{"compound": "Ba2YO4", "space_group": "I4/mmm", "method": "r²SCAN", "unit cell volume [Å³]": 257.2, "number of formula units Z": 2, "volume per atom [Å³]": 18.37}
{"compound": "RhPtSi", "space_group": "F-43m", "method": "r²SCAN", "conventional cell volume (Z = 4) [Å³]": 177.5}
{"compound": "HgO", "space_group": "Pm-3n", "method": "AM05", "cell volume (12 atoms) [Å³]": 263.0}
{"compound": "Lu4HfO8", "space_group": "Cmcm", "method": "r²SCAN", "conventional cell volume [Å³]": 797.2, "number of atoms in the cell": 52, "volume per atom [Å³]": 15.33}
{"compound": "La2Au6Si", "space_group": "P-3m1", "method": "vdW-DF3-opt2", "conventional cell volume (9 atoms) [Å³]": 190.9, "volume per atom [Å³]": 21.21}
{"compound": "Hf5Al2C3", "space_group": "R-3m", "method": "PBE", "unit cell volume (hexagonal axes, 30 atoms) [Å³]": 477.2}
{"compound": "CsK2TlF4", "space_group": "Cm", "method": "r2SCAN+D3(BJ)-ATM", "volume of the conventional unit cell [Å³]": 350.6, "number of formula units Z": 2}
{"compound": "NbIr3", "space_group": "P63/mmc", "method": "r²SCAN", "unit cell volume [Å³]": 118.6, "number of formula units Z": 2}
{"compound": "HfTaAlC", "space_group": "P-3m1", "method": "r²SCAN", "cell volume V [Å³]": 122.7, "number of atoms in the cell": 8, "volume per atom [Å³]": 15.33}
{"compound": "zircon-type PrVO4", "method": "r2SCAN+rVV10", "unit-cell volume [Å³]": 352.8, "number of formula units Z": 4}
{"compound": "trirutile Cr2WO6", "method": "HSE06", "volume of the conventional unit cell (Z = 2) [Å³]": 185.6}
{"compound": "Cs3Au2O4", "space_group": "C2", "method": "r²SCAN", "unit cell volume (Z = 4) [Å³]": 861.5}
{"compound": "Zr5Ga2Bi2", "space_group": "Cmce", "method": "r²SCAN", "unit cell volume [Å³]": 806.8, "number of atoms in the cell": 36}
{"compound": "V2GaN MAX phase", "method": "r²SCAN", "conventional cell volume [Å³]": 93.28, "number of atoms in the cell": 8}
{"compound": "MgScInC2", "space_group": "P-4m2", "method": "PBEsol", "volume of the conventional unit cell (5 atoms) [Å³]": 79.40, "volume per atom [Å³]": 15.88}
{"compound": "LiSi2Sb3", "space_group": "Imm2", "method": "HSEsol", "unit-cell volume [Å³]": 324.4, "number of atoms in the cell": 12}
{"compound": "Zr4PdC2", "space_group": "Cmcm", "method": "r²SCAN", "volume of the unit cell [Å³]": 460.6, "number of atoms in the cell": 28}
{"compound": "rock-salt CaSe", "method": "r²SCAN", "unit cell volume (Z = 4) [Å³]": 209.9}
{"compound": "dolomite-type SrB2SnO6", "space_group": "R-3", "method": "PET-MAD-S 1.6 (machine-learned potential)", "volume of the conventional unit cell (hexagonal axes, 30 atoms) [Å³]": 357.0}
{"compound": "K2InMnF6", "space_group": "Fm-3m", "method": "PBE+U", "unit cell volume [Å³]": 690.0, "number of formula units Z": 4}
{"compound": "Eu2NiCuAs2", "space_group": "Imm2", "method": "r²SCAN", "unit cell volume (12 atoms) [Å³]": 244.8, "volume per atom [Å³]": 20.40}
{"compound": "Rb2(N3)(OCN)", "space_group": "Fmm2", "method": "r2SCAN+rVV10", "volume of the unit cell [Å³]": 568.0, "number of formula units Z": 4}
{"compound": "MnSn(BO3)2", "space_group": "R-3", "method": "r²SCAN", "cell volume V (hexagonal axes, Z = 3) [Å³]": 302.7, "volume per atom [Å³]": 10.09}
{"compound": "Nb2Se5", "space_group": "P21/m", "method": "r2SCAN+rVV10", "conventional cell volume [Å³]": 1292, "number of formula units Z": 8, "volume per atom [Å³]": 23.08}